Computed values

Q: What does r²SCAN+rVV10 give for a Nb5Si3(101) (I4/mcm)/Ta3N5(001) (Cmcm) stack (remark: this method failed a lab check: work of separation)?
A: The ideal work of separation is 3.26 J m-2.